DFT results

r2SCAN predicts that MgScB (P$\bar{3}$m1, trigonal) has an imaginary part of the interband dielectric function at 3 eV of 5.2 and an imaginary part of the interband dielectric function at 5 eV of 5.2. r2SCAN gives La5Ru2Ga (I4/mcm) an imaginary part of the interband dielectric function at 0.5 eV of 56, an imaginary part of the interband dielectric function at 0.75 eV of 60, an imaginary part of the interband dielectric function at 1 eV of 51, an imaginary part of the interband dielectric function at 1.25 eV of 40, an imaginary part of the interband dielectric function at 1.5 eV of 34 and an imaginary part of the interband dielectric function at 2 eV of 26.